Calculated properties

Compound	Space group	Theory	Result
TiFeAl5	P4/mmm	r²SCAN	Ti 3d electron count per atom (filled states) 3.1; normalized first moment of the occupied Ti 3d projected density of states about EF -2.04 eV; Fe 3d electron count per atom (filled states) 7.2; normalized first moment of the occupied Fe 3d projected density of states about EF -2.02 eV; Al 3p electron count per atom (filled states) 2.2; normalized first moment of the occupied Al 3p projected density of states about EF -3.91 eV
PdPt2In2	C2/c	r²SCAN	Pd 4d electron count per atom (filled states) 9.4; normalized first moment of the occupied Pd 4d projected density of states about EF -2.89 eV; Pt 5d electron count per atom (filled states) 9.1; normalized first moment of the occupied Pt 5d projected density of states about EF -3.10 eV; In 5s electron count per atom (filled states) 1.0; normalized first moment of the occupied In 5s projected density of states about EF -6.61 eV
La5PdCu2	I4/mcm	r²SCAN	Cu 3d electron count per atom (filled states) 9.7; normalized first moment of the occupied Cu 3d projected density of states about EF -3.18 eV
Sc2Fe9Al8	R-3m	r²SCAN	Sc 3d electron count per atom (filled states) 1.9; normalized first moment of the occupied Sc 3d projected density of states about EF -1.83 eV; Fe 3d electron count per atom (filled states) 6.8; normalized first moment of the occupied Fe 3d projected density of states about EF -2.33 eV; Al 3p electron count per atom (filled states) 2.4; normalized first moment of the occupied Al 3p projected density of states about EF -3.36 eV
CuTi2Se4	Fd-3m	r²SCAN	Cu 3d electron count per atom (filled states) 9.7; normalized first moment of the occupied Cu 3d projected density of states about EF -2.56 eV; Ti 3d electron count per atom (filled states) 2.7; normalized first moment of the occupied Ti 3d projected density of states about EF -2.84 eV; Se 4p electron count per atom (filled states) 4.7; normalized first moment of the occupied Se 4p projected density of states about EF -3.70 eV
Zr3ZnS	Cmcm	r²SCAN	Zr 4d electron count per atom (filled states) 3.3; normalized first moment of the occupied Zr 4d projected density of states about EF -1.93 eV; Zn 3d electron count per atom (filled states) 9.9; normalized first moment of the occupied Zn 3d projected density of states about EF -7.10 eV; S 3p electron count per atom (filled states) 4.4; normalized first moment of the occupied S 3p projected density of states about EF -5.94 eV
Zr6ZnGa2	P-62m	r²SCAN	Ga 4p electron count per atom (filled states) 2.5; normalized first moment of the occupied Ga 4p projected density of states about EF -1.82 eV
TlYbS2	R-3m	r²SCAN	Tl 6s electron count per atom (filled states) 1.8; Tl 6s-band center vs. VBM (occupied states) -3.90 eV; Tl 6p electron count per atom (filled states) 0.9; Yb 5d electron count per atom (filled states) 1.9; Yb 4f electron count per atom (filled states) 13.3; Yb 4f-band center vs. VBM (occupied states) -1.51 eV
MoCr2MnAl2	P4mm	r²SCAN	Mo 4d electron count per atom (filled states) 5.5; normalized first moment of the occupied Mo 4d projected density of states about EF -2.45 eV; Cr 3d electron count per atom (filled states) 5.1; normalized first moment of the occupied Cr 3d projected density of states about EF -2.47 eV; Mn 3d electron count per atom (filled states) 5.8; normalized first moment of the occupied Mn 3d projected density of states about EF -2.49 eV
Cs3V4O8(TeO3)2Cl	Pnnm	r²SCAN+U	Te 5p electron count per atom (filled states) 1.9; Te 5p-band center vs. VBM (occupied states) -5.35 eV; Cl 3p electron count per atom (filled states) 5.7; Cl 3p-band center vs. VBM (occupied states) -1.91 eV; O 2p electron count per atom (filled states) 4.9; O 2p-band center vs. VBM (occupied states) -3.75 eV
LiLa2VO6	P-1	r²SCAN	O 2p electron count per atom (filled states) 4.8; O 2p-band center vs. VBM (occupied states) -2.02 eV
SrNiGa6	P4/mmm	r²SCAN	Ni 3d electron count per atom (filled states) 8.9; normalized first moment of the occupied Ni 3d projected density of states about EF -2.05 eV; Ga 4s electron count per atom (filled states) 1.1; normalized first moment of the occupied Ga 4s projected density of states about EF -6.76 eV; Ga 4p electron count per atom (filled states) 2.2; normalized first moment of the occupied Ga 4p projected density of states about EF -3.56 eV